Simulation summary

[PBEsol] PdCo3B2 (Fmm2) (remark: another spin order may be lower): total magnetic moment = 2.73 μB/formula unit
[r²SCANh] In2AlP3 (Imm2): magnetic moment = 0.00 μB per formula unit
[r²SCAN+U] MgV4O10 (P-1): total magnetic moment = 0.00 μB/formula unit
[PBE] MnFe3Ge8 (C222) (remark: another spin order may be lower): magnetic moment per formula unit = 4.28 μB
[PBEsol] TaMnNi2 (P4/mmm): total spin moment = 1.76 μB per formula unit
[r²SCAN] Na7Ti12O28 (Pm) (remark: the magnetic order is undecided): total spin moment per formula unit = 1.00 μB
[r²SCAN] LiScAl6 (Fm-3m): total spin moment per formula unit = 0.00 μB
[PBEsol] VFe2Zn3 (P4/mmm) (remark: another spin order may be lower): magnetic moment = 4.64 μB/formula unit
[r²SCAN] Zr5Sb4 (P6_3/mcm): magnetic moment = 0.00 μB per formula unit
[r²SCAN] Li2MgC (Fm-3m): magnetic moment = 0.00 μB/formula unit
[r²SCAN] Pb2CdS2F2 (P4_2/nmc): total magnetic moment per formula unit = 0.00 μB
[r²SCAN] ScCoNiSn (F-43m): total spin moment = 1.97 μB/formula unit
[r²SCAN+rVV10] KPrI6 (P2/m) (remark: 4f moments left out): magnetic moment = 0.00 μB/formula unit
[r²SCAN+rVV10] K2S2O6 (P321): net moment per formula unit = 0.00 μB
[r²SCAN] Zr6RhGa2 (P-62m): total spin moment = 0.00 μB/formula unit
[r²SCAN] Sc6Al4B9 (P-3m1): magnetic moment = 0.00 μB per formula unit
[r²SCAN+rVV10] Cd2SiCAs4 (I-4): net magnetic moment = 0.00 μB per formula unit
[vdW-DF-cx] Co3Ag2Cu (C2/m) (remark: another spin order may be lower): magnetic moment = 4.92 μB per formula unit
[r²SCAN+rVV10] NaLiGe (R-3m): total magnetic moment = 0.00 μB per formula unit
[HSE06] orthorhombic CaVO3 (Pnma): net magnetic moment = 0.00 μB/formula unit
[rev-vdW-DF2] Fe2PBr (P3m1) (remark: not the ground state): magnetic moment = 0.02 μB per formula unit
[r²SCAN] LuYF6 (P-6m2): total magnetic moment per formula unit = 0.00 μB
[r²SCAN] Mg4Ta6Mo6In2C9 (C2/m): total spin moment = 0.00 μB per formula unit
[PBEsol+SOC] RhCo3 (P6_3/mmc): net magnetic moment = 5.62 μB per formula unit
[r²SCAN+U+rVV10] HgFeBr4 (P-42c): total magnetic moment per formula unit = 0.00 μB
[PBE0] BaSc2F8 (C2): net magnetic moment = 0.00 μB per formula unit
[r²SCAN+rVV10] Nd3InN (Pm-3m) (remark: other calculations of this phase find no net moment): total magnetic moment per formula unit = 10.66 μB
[revPBE] CoPtNi2 (Pmmm) (remark: another spin order may be lower): total magnetic moment per formula unit = 3.55 μB
[r²SCAN] K2Nb5O8 (P4/mmm): total spin moment = 0.00 μB per formula unit
[r²SCAN+rVV10] TlIn5Se7 (P21/m): net magnetic moment = 0.00 μB per formula unit
[PBEsol] GdLaAg4Sn4 (P4mm) (remark: another spin order may be lower): total magnetic moment per formula unit = 6.94 μB
[r²SCAN] ScNiB4 (Cmmm): total magnetic moment = 0.00 μB/formula unit